Formula; Symmetry; Theory; Remark; Visible light transmittance of a 10 nm metal film (DMFT) [%]; Paramagnetic gap from the DMFT optics calculation [eV]; Conductivity spectral weight from 0 to 0.5 eV in DMFT, normalised to its band-theory value [%]; α(5000 nm) from DMFT [per μm]; 5000 nm optical reflectivity within DMFT [%]; Solar-weighted absorptance of a smooth, flat surface from dynamical mean-field theory [%]
Heusler Ni2MnAl; -; r²SCAN+DMFT at 600 K with a fixed double counting; -; 22; 0.0; 98; 34.1; 88; 38.6
HoFe2B2; I4/mmm; r²SCAN+DMFT at 600 K with a fixed double counting; 4f levels left out; 22; 0.0; 75; 32.4; 88; 43.4